Calculated properties

r2SCAN+U shifted to the HSE06 gap gives perovskite SmCrO3 a refractive index at 589 nm (along a) of 2.18, a refractive index at 589 nm (along b) of 2.15 and a refractive index at 589 nm (along c) of 2.17.

r2SCAN with HSE06 band edges gives Ga vacancy in Sr3Ga2P4 (C2/c) (in the growth that favours it most) a formation energy with Fermi level at valence band top (charge -3) of 4.47 eV.

HSE06 predicts that SrV2O6 (Pnma) has a calculated band gap of 4.33 eV.

r²SCAN predicts that rhombohedral Pu3PO3 (R-3) has a net magnetic moment of 2.14 μB per atom.